Calculated properties

| crystal | symmetry | theory | remark | result |
|---|---|---|---|---|
| tetragonal VRuBi | P4/nmm, No. 129 | r²SCAN+rVV10 | - | resistivity times mean free path along worst axis 46.9 ×10⁻¹⁶ Ω m² |
| Co2ScO6 | P-31m | r²SCAN-L | doubtful: it includes the strain energy of another functional's geometry | formation energy -1.8 eV per atom |